Computed values

## MgO(100) [Fm-3m] with an In(001) [I4/mmm] overlayer
r2SCAN+rVV10 results
remark: this method failed a lab check: work of separation
ideal work of separation: 0.415 J/m²

## Cu1 Mg3 Pd2 Y3 (space group P-62m)
r2SCAN results
σ_abs/V for a small spherical nanoparticle in water at λ = 400–700 nm: 24 μm²/μm³
σ_abs/V for a small spherical nanoparticle in water at λ = 700–1350 nm: 5.4 μm²/μm³

## C8H6N2O2S4 (space group P-1), 1.5 GPa
r2SCAN-L results
me*: 0.92 m0

## As2 Se6 Te1 (space group C2/m)
r2SCAN+rVV10 results
bulk interlayer spacing: 6.12 Å
shortest distance between atoms in adjacent layers: 3.41 Å

## BaSrSiSe4 (space group P21/m)
r2SCAN+rVV10 results
E above hull: 0.0 meV per atom
cohesive energy (E_coh): 4.51 eV atom⁻¹
D_calc: 4.67 g/cm3

## Gd2 Te3 (space group Pnma)
r2SCAN+rVV10 results
me*: 0.44 m0

## Ti3O5(OH)2 (space group C2/m)
revPBE results
E_f: -2.3 eV atom⁻¹

## Fr3Sb (space group Fm-3m)
r2SCAN+rVV10 shifted to the HSE06 gap results
direct contribution to the absorption coefficient at 589 nm: 25 per μm
photovoltaic efficiency limit of a 0.5 μm film from direct optical transitions: 14.1 %

## Ta2V11 (space group R-3m)
r2SCAN results
average Bader charge of Ta: 0.23 e
average Bader charge of V: -0.04 e

## Ac1 Cs2 F6 (space group P-62m)
HSE06 results
largest sphere-integrated F moment magnitude: 0.24 μ_B

## cubic diamond (C), (N_{C} + S_{C}) complex
HSE06 results
total magnetisation (charge state +2): 1 μ_B
total magnetisation (charge state +1): 0 μ_B

## Mo3 S6 Se2 Sn1 (space group P3m1), As_{S} (site 2 of 6), 1/18 substitution
r2SCAN+rVV10 results
ΔE_sub: 1.7 eV

## Ba2Ag6ZnGa (space group R-3m)
r2SCAN results
Ba-site Vzz: -4.78 ×10²¹ V/m²
η of the EFG at Ba: 0.00
unsigned quadrupole coupling constant (QCC) of Ba: 27.3 MHz
highest ν_NQR(Ba): 13.6 MHz
Ag-site Vzz: -9.94 ×10²¹ V/m²
η of the EFG at Ag: 0.44

## Ir2 Ni3 (space group R-3m)
r2SCAN results
L*: 87
a* coordinate in CIELAB color space: 1
CIELAB chroma: 1

## Ge6 Ni1 Y2 (space group Amm2), (0 1 0) surface, slab thickness = 4.0 Å
r2SCAN results
DOS within ~0.2 eV of EF: 0.501 states/eV per atom

## Cs4 Cu1 K2 O8 Si2 (space group P42/mnm)
r2SCAN+U results
asymptotic Curie temperature: -0.72 K

## As1 Ca2 P1 Pt2 (space group Pmc21)
r2SCAN results
dNN(Pt–P): 2.26 Å
dNN(Pt–As): 2.53 Å
dNN(Ca–P): 3.01 Å
dNN(Ca–Pt): 3.05 Å

## Mn3 Nb12 W1 (space group Fm-3), double counting: fixed, bands: r2scan, kelvin: 600
r2SCAN+DMFT at 600 K with a fixed double counting results
smaller of the magnetic-ion shares of the valence and conduction band edge states in DMFT, taken as 0 when no gap exists or a wide band sets it: 0.00 %

## Fe1 P1 Zr1 (space group Pnma)
r2SCAN results
dNN(Fe–P): 2.37 Å
dNN(Zr–P): 2.66 Å

## F6 K2 Ti1 (space group P-3m1), (01-11) surface, terminated by 2 F over F
r2SCAN results
surface energy per unit area: 0.2 J/m²

## Au7 Ga1 (space group Fm-3m)
PBEsol results
E_f: 0.0 eV atom⁻¹

## B0.49Si0.3Al0.21O1.65 glass
r2SCAN with HSE06's shift results
remark: a learned potential made the glass
calculated Tauc band gap: 7.462 eV
index of refraction (n) for 633 nm light: 1.475

## Nb1 O4 Ta1 (space group I41md)
r2SCAN shifted to the HSE06 gap results
long-wavelength refractive index: 3.03
electronic dielectric constant: 9.16
optical constant n at 589 nm: 3.00
birefringence Δn at long wavelengths: 0.452
birefringence Δn at 589 nm: 1.093
direct absorption onset at α = 1 μm⁻¹: 1.44 eV

## Hf2AlN MAX phase (space group P63/mmc)
r2SCAN results
B0: 166 GPa

## Au1 Cu1 S1 Se3 (space group P21/m)
r2SCAN shifted to the HSE06 gap results
calculated energy difference ΔE (absorption onset minus band gap): 0.74 eV
direct absorption onset at α = 10 μm⁻¹: 1.59 eV
direct contribution to the absorption coefficient at 589 nm: 57 per μm
photovoltaic efficiency limit of a 0.5 μm film from direct optical transitions: 9.3 %

## As3 La2 Ni4 Zn1 (space group P-4m2)
r2SCAN results
plasma frequency: 3.54 eV
square root of the mean-square Fermi velocity: 3.81 ×10⁵ m/s
figure of merit ρ0λ: 15.9 ×10⁻¹⁶ Ω m²
minimum plasma energy ħω_p: 2.79 eV
largest principal plasma frequency: 3.86 eV
electrical resistivity times electron mean free path (ρ·λ) for transport along the best axis: 13.1 ×10⁻¹⁶ Ω m²

## La1 Rb3 S6 Sm2 (space group C2/m)
r2SCAN+rVV10 results
remark: 4f levels left out
E above hull: 2 meV per atom
D_calc: 4.25 g/cm3

## Cr1 La1 Mn1 O8 Sr3 (space group Amm2), T = 600 K
r2SCAN+U results
lattice thermal conductivity (κl) along [100]: 3.2 W/mK
lattice contribution to the b-axis thermal conductivity: 3.2 W/mK
c-axis phonon thermal conductivity kph: 2.7 W/mK

## Ca1 F6 V1 (space group P-1)
r2SCAN+U results
me*: 18.00 m0

## orthorhombic CuGeO3
r2SCAN+rVV10 results
dNN(Ge–O): 1.75 Å
dNN(Cu–O): 1.93 Å

## Mn1 Na2 Sc1 Te4 (space group P2/m)
r2SCAN+rVV10 results
dNN(Mn–Te): 2.84 Å
dNN(Sc–Te): 2.90 Å
dNN(Na–Te): 3.15 Å

## Ba2GaBi4 (space group I4/mmm)
r2SCAN+rVV10 results
calculated band-gap energy: 0.0 eV